Calculations on CuIn₄Pd (P4/mmm) with DFT (LDA) (remark: doubtful) yield a density of states within about 0.2 eV of the Fermi level of 0.339 states/eV per atom.
With DFT (r2SCAN), we obtain for the (101) surface of WGe2 (I4/mmm) (6.1 Å film) a density of states within about 0.2 eV of the Fermi level of 0.629 states/eV per atom.
Calculations on NiTe (R3̄m) (+2% uniaxial strain along [1-100], other dimensions held) with HSE12s+SOC yield a density of states within about 0.2 eV of the Fermi level of 0.543 states/eV per atom and a mean Fermi velocity of 6.301 10⁵ m/s.
Calculations on Ag₅Mg (R32) with DFT-PBEsol yield a density of states within about 0.2 eV of the Fermi level of 0.282 states/eV per atom.
Calculations on AsSiTe₂Ti₂ (P4̄m2) with DFT (LDA) yield a density of states within about 0.2 eV of the Fermi level of 0.368 states/eV per atom.
With r²SCAN+SOC, we obtain for Al₆La₂Pd (P3̄m1) a density of states within about 0.2 eV of the Fermi level of 0.556 states/eV per atom.
Calculations on AlCuGa₂O₅ (P3m1) with BEEF-vdW (remark: doubtful: it relaxed to a cell whose proportions differ from the given one's by over 8%) yield a density of states within about 0.2 eV of the Fermi level of 0.444 states/eV per atom.
Calculations on AlBaGa₂Mg (I4̄m2) with DFT (LDA) yield a density of states within about 0.2 eV of the Fermi level of 0.364 states/eV per atom.